Computed values

crystal	symmetry	theory	formation energy [eV per atom]
YPd4HgCd	Cmmm	DFT (LDA)	-0.6
tetragonal NaBaCdBi	P4/nmm	DFT-r2SCAN	-0.5